Calculated properties

[DFT (r2SCAN)] thulium copper germanide (TmCuGe) (P63/mmc), (10-12) face, CuGe termination above 2 Tm: surface energy per unit area = 1.32 J/m^2
[r²SCAN+rVV10] Cd5Se4S (P3m1), (11-20) face: surface energy per unit area = 0.45 J/m^2